First-principles data

La2Pd3AuGe4 in P-4m2 | r2SCAN meta-GGA | mean Bader charge (La) 1.61 e | mean Bader charge (Pd) -0.75 e | mean Bader charge (Au) -0.80 e | mean Bader charge (Ge) -0.05 e
F3O2Ti2 in Cc, monoclinic | r2SCAN+U | mean Bader charge (Ti) 2.33 e | mean Bader charge (O) -1.21 e | mean Bader charge (F) -0.74 e
Sr5Sn2 in Ibam | r2SCAN meta-GGA | mean Bader charge (Sr) 1.03 e | mean Bader charge (Sn) -2.59 e
Mg2RhGe2 in P4/mbm | r2SCAN meta-GGA | mean Bader charge (Mg) 1.62 e | mean Bader charge (Rh) -1.03 e | mean Bader charge (Ge) -1.11 e
CaMgZn in Pbcm, orthorhombic | r2SCAN meta-GGA | mean Bader charge (Ca) 1.31 e | mean Bader charge (Mg) 1.03 e | mean Bader charge (Zn) -2.34 e
CaMg4 in I4/m | r2SCAN meta-GGA | mean Bader charge (Ca) 1.19 e | mean Bader charge (Mg) -0.30 e
C9H14ClNO6 in C2/c, monoclinic | r2SCAN+rVV10 | mean Bader charge (C) 0.51 e | mean Bader charge (H) 0.36 e | mean Bader charge (O) -1.25 e | mean Bader charge (N) -1.34 e | mean Bader charge (Cl) -0.74 e
RuIrBi6 in C2/m | r2SCAN+rVV10 | mean Bader charge (Ru) -0.45 e | mean Bader charge (Ir) -0.82 e | mean Bader charge (Bi) 0.21 e
Au7Ge4Sr3 in Imm2, orthorhombic | r2SCAN meta-GGA | mean Bader charge (Sr) 1.43 e | mean Bader charge (Au) -0.59 e | mean Bader charge (Ge) -0.04 e
La3Zn3Ge2 in Cmcm | r2SCAN meta-GGA | mean Bader charge (La) 1.43 e | mean Bader charge (Zn) -0.58 e | mean Bader charge (Ge) -1.28 e
HLaSnZn in P4/nmm, tetragonal | r2SCAN meta-GGA | mean Bader charge (La) 1.57 e | mean Bader charge (Zn) -0.07 e | mean Bader charge (Sn) -0.83 e | mean Bader charge (H) -0.67 e
Cs4Sb2Se5 in Cm, monoclinic | r2SCAN+rVV10 | mean Bader charge (Cs) 0.79 e | mean Bader charge (Sb) 0.82 e | mean Bader charge (Se) -0.96 e
SrMgNiGe2 in I-4m2 | r2SCAN meta-GGA | mean Bader charge (Sr) 1.35 e | mean Bader charge (Mg) 1.55 e | mean Bader charge (Ni) -0.41 e | mean Bader charge (Ge) -1.25 e
Bi2MgO4 in C2/m, monoclinic | r2SCAN meta-GGA | mean Bader charge (Bi) 1.83 e | mean Bader charge (Mg) 1.76 e | mean Bader charge (O) -1.35 e
HfNiPtZn in I-4m2, tetragonal | r2SCAN meta-GGA | mean Bader charge (Hf) 1.72 e | mean Bader charge (Ni) -0.37 e | mean Bader charge (Pt) -1.48 e | mean Bader charge (Zn) 0.13 e
Ag2CsHfRbTe4 in P2, monoclinic | r2SCAN+rVV10 | mean Bader charge (Cs) 0.77 e | mean Bader charge (Rb) 0.81 e | mean Bader charge (Ag) 0.04 e | mean Bader charge (Hf) 1.72 e | mean Bader charge (Te) -0.85 e
F2OZr in Pca2_1, orthorhombic | r2SCAN+rVV10 | mean Bader charge (Zr) 2.80 e | mean Bader charge (O) -1.32 e | mean Bader charge (F) -0.74 e
Ga6NbZr in P4/mmm, tetragonal | r2SCAN meta-GGA | mean Bader charge (Zr) 1.25 e | mean Bader charge (Nb) 0.71 e | mean Bader charge (Ga) -0.33 e
AmK2O8RbV2 in P-3m1, trigonal | r2SCAN meta-GGA | mean Bader charge (Rb) 0.89 e | mean Bader charge (K) 0.86 e | mean Bader charge (Am) 2.17 e | mean Bader charge (V) 2.23 e | mean Bader charge (O) -1.16 e
Cl5NaPa in C2/c, monoclinic | r2SCAN+rVV10 | mean Bader charge (Na) 0.90 e | mean Bader charge (Pa) 2.50 e | mean Bader charge (Cl) -0.68 e
NiIn6 in P4/mmm | r2SCAN meta-GGA | mean Bader charge (Ni) -0.51 e | mean Bader charge (In) 0.09 e
Na2RaSn in Pmmn | r2SCAN meta-GGA | mean Bader charge (Na) 0.71 e | mean Bader charge (Ra) 1.12 e | mean Bader charge (Sn) -2.54 e
C5H11MnNO6 in Cc, monoclinic | r2SCAN+U+rVV10 | mean Bader charge (N) -1.15 e | mean Bader charge (H) 0.15 e | mean Bader charge (Mn) 1.61 e | mean Bader charge (C) 1.13 e | mean Bader charge (O) -1.30 e
Cu2Pt2Zn7 in Imm2, orthorhombic | r2SCAN meta-GGA | mean Bader charge (Pt) -1.09 e | mean Bader charge (Cu) -0.09 e | mean Bader charge (Zn) 0.34 e
Ag3MgSb4Sr2 in P-4m2, tetragonal | r2SCAN+rVV10 | mean Bader charge (Sr) 1.46 e | mean Bader charge (Mg) 1.56 e | mean Bader charge (Ag) -0.31 e | mean Bader charge (Sb) -0.89 e
Ba6IrPd in C2/m, monoclinic | r2SCAN+rVV10 | mean Bader charge (Ba) 0.63 e | mean Bader charge (Ir) -2.10 e | mean Bader charge (Pd) -1.67 e
F8MgNa6 in Fm-3m, cubic | r2SCAN meta-GGA | mean Bader charge (Na) 0.89 e | mean Bader charge (Mg) 1.78 e | mean Bader charge (F) -0.89 e
GeIn5Mg6 in P2/m, monoclinic | r2SCAN meta-GGA | mean Bader charge (Mg) 1.45 e | mean Bader charge (In) -1.41 e | mean Bader charge (Ge) -1.68 e
C15H13MnNO5 in P-1, triclinic | r2SCAN+rVV10 | mean Bader charge (N) -0.73 e | mean Bader charge (H) 0.07 e | mean Bader charge (Mn) 1.63 e | mean Bader charge (C) 0.27 e | mean Bader charge (O) -1.18 e
Ag2Mg4Zn in R-3m, rhombohedral | r2SCAN meta-GGA | mean Bader charge (Mg) 1.48 e | mean Bader charge (Ag) -2.35 e | mean Bader charge (Zn) -1.21 e
InSe6Ti3 in P-3m1, trigonal | r2SCAN+rVV10 | mean Bader charge (In) 0.43 e | mean Bader charge (Ti) 1.69 e | mean Bader charge (Se) -0.92 e
As2H2KO8Sc in C2/c, monoclinic | r2SCAN meta-GGA | mean Bader charge (K) 0.89 e | mean Bader charge (Sc) 2.20 e | mean Bader charge (H) 0.64 e | mean Bader charge (As) 2.86 e | mean Bader charge (O) -1.26 e